Computed values

Crystal & Symmetry & System & Functional & Remark & Result \\
\hline
monoclinic Sr₂Ge₃O₈ & C2/m & N replacing O, site 4i at 0.09 0 0.4 & r2SCAN with HSE06 band edges & - & transition level above valence band (+1/0) 0.58 eV; transition level below conduction band (+1/0) 4.08 eV; transition level above valence band (0/-1) 2.06 eV; transition level below conduction band (0/-1) 2.61 eV \\
monoclinic HfO2 & P21/c & N on O's site next to Si on Hf's site & PBE0 & N_O–Si_Hf(+5) can rearrange into a lower defect; N_O–Si_Hf(+4) has rearranged away from the named sites & transition level above valence band (+5/+4) 0.54 eV \\
tetragonal Zn₂SnSiAs₄ & I-4 & Sb replacing Sn & r2SCAN with HSE06 band edges & - & transition level above valence band (+1/0) 1.05 eV; transition level below conduction band (+1/0) 0.31 eV \\
cubic ordered GaAs₀.₂₅P₀.₇₅ & P-43m & vacant As site & HSE06 & further charges may be stable & transition level above valence band (+3/+1) 0.16 eV; transition level below conduction band (+3/+1) 1.79 eV; transition level above valence band (+1/-1) 0.95 eV; transition level below conduction band (+1/-1) 0.99 eV \\
defect chalcopyrite ZnGa₂Te₄ & - & N replacing Te & HSE06 & further charges may be stable & transition level above valence band (0/-1) 0.08 eV; transition level below conduction band (0/-1) 1.72 eV \\
rhombohedral ordered Ga₀.₅Al₁.₅O₃ & R-3 & O self-interstitial & r2SCAN with HSE06 band edges & further charges may be stable & transition level above valence band (+2/+1) 0.42 eV; transition level below conduction band (+2/+1) 6.46 eV; transition level above valence band (+1/0) 1.69 eV; transition level below conduction band (+1/0) 5.19 eV; transition level above valence band (0/-2) 3.89 eV; transition level below conduction band (0/-2) 2.99 eV \\
BaAgTeF & P4/nmm & Ag on Ba's site & r2SCAN+rVV10 with HSE06 band edges & - & transition level above valence band (0/-1) 0.07 eV; transition level below conduction band (0/-1) 2.45 eV \\
ScNbO4 & Pnc2 & Zr on Sc's site & r2SCAN with HSE06 band edges & further charges may be stable & transition level above valence band (+1/0) 4.17 eV; transition level below conduction band (+1/0) 0.75 eV \\
triclinic Y₃BiO₇ (yttrium bismuth oxide) & P-1 & Mg replacing Y, site 2i at 0.46 0.99 0.25 & DD-RSH-CAM & - & transition level above valence band (+1/-1) 1.80 eV; transition level below conduction band (+1/-1) 2.40 eV \\
hexagonal Sr₃Ta₆Si₄O₂₆ & P-62m & W replacing Ta & HSE06 & further charges may be stable & transition level above valence band (+1/0) 3.63 eV; transition level below conduction band (+1/0) 1.08 eV; transition level above valence band (0/-1) 4.30 eV; transition level below conduction band (0/-1) 0.41 eV \\
rhombohedral La₆WO₁₂ (lanthanum tungsten oxide) & R-3 & Mg replacing La & HSE06 & - & transition level above valence band (+2/+1) 0.76 eV; transition level below conduction band (+2/+1) 3.81 eV; transition level above valence band (+1/-1) 1.41 eV; transition level below conduction band (+1/-1) 3.16 eV \\
trigonal SrCa₂O₃ (strontium calcium oxide) & P-3m1 & H interstitial & HSE06 & - & transition level above valence band (+1/-1) 3.55 eV; transition level below conduction band (+1/-1) 1.45 eV \\
tetragonal HgBeSe₂ (mercury beryllium selenide) & I-42d & antisite Se on the Hg sublattice & DD-RSH-CAM & further charges may be stable & transition level above valence band (+2/+1) 0.17 eV; transition level below conduction band (+2/+1) 2.00 eV; transition level above valence band (+1/0) 0.56 eV; transition level below conduction band (+1/0) 1.61 eV; transition level above valence band (0/-2) 1.80 eV; transition level below conduction band (0/-2) 0.37 eV \\
monoclinic Li₂Ti₆O₁₃ (lithium titanium oxide) & C2/m & Er replacing Li & HSE06 & further charges may be stable; 4f levels left out & transition level above valence band (+2/+1) 4.01 eV; transition level below conduction band (+2/+1) 0.62 eV \\
trigonal SrMgZnF₆ (strontium magnesium zinc fluoride) & P-31c & O replacing F & r2SCAN with HSE06 band edges & - & transition level above valence band (+1/0) 1.37 eV; transition level below conduction band (+1/0) 6.49 eV; transition level above valence band (0/-1) 3.95 eV; transition level below conduction band (0/-1) 3.91 eV \\
NaS2 & I-42d & interstitial H & HSE06 & - & transition level above valence band (+1/0) 1.21 eV; transition level below conduction band (+1/0) 1.89 eV; transition level above valence band (0/-1) 1.31 eV; transition level below conduction band (0/-1) 1.78 eV \\